Calculated properties

r2SCAN shifted to the HSE06 gap run on GaAl3As4 in No. 215 finished: direct absorption at 589 nm = 0.90 per μm, efficiency of an ideal solar cell 0.5 μm thick by direct absorption = 16.2 %
r2SCAN+U+rVV10 shifted to the HSE06 gap run on Cs2AgCrBr6 in No. 225 finished: direct absorption at 589 nm = 0.00 per μm, efficiency of an ideal solar cell 0.5 μm thick by direct absorption = 8.8 %
r2SCAN+rVV10 shifted to the HSE06 gap run on NaPrTe2 in No. 227 finished: direct absorption at 589 nm = 0.65 per μm, efficiency of an ideal solar cell 0.5 μm thick by direct absorption = 17.0 %
r2SCAN shifted to the HSE06 gap run on PtGeS in No. 198 finished: direct absorption at 589 nm = 16 per μm, efficiency of an ideal solar cell 0.5 μm thick by direct absorption = 18.2 %